Crystal	Symmetry	Theory	Larger of the average electron and hole effective masses [m_0]
Tl2Ge2Se5	C2/c	r²SCAN+rVV10	1.34
InSe	R-3m	r²SCAN+rVV10	0.30
NaCdP	Pnma, no. 62	DFT (r2SCAN)	0.61
rhombohedral germanium selenide	-	r²SCAN+rVV10	0.24